Crystal	Symmetry	Method	Result
Cu8Pd	I4/mmm	r2SCAN meta-GGA	cell volume 213.5 Å³; number of formula units Z 2
davemaoite (CaSiO3)	Pm-3m	OFR2	cell volume V 45.70 Å³; number of atoms in the cell 5
Au4MgY	F-43m	r2SCAN meta-GGA	conventional cell volume (24 atoms) 478.6 Å³; volume per atom 19.94 Å³
Ag2Ga2GeO6	C2/m	WC	unit cell volume 281.2 Å³; number of atoms in the cell 22
IrPdYb	Imma	r2SCAN-L	cell volume 215.9 Å³; number of formula units Z 4
HfPd4Al3	R-3m	r2SCAN meta-GGA	cell volume (hexagonal axes) 366.4 Å³; number of formula units Z 3
Sn3Cu12Sb	Fmm2	DFT (PBEsol)	cell volume (Z = 4) 892.2 Å³; volume per atom 13.94 Å³
Zn3Ni2Zr	P6/mmm	vdW-DF2	conventional cell volume 93.59 Å³; number of atoms in the cell 6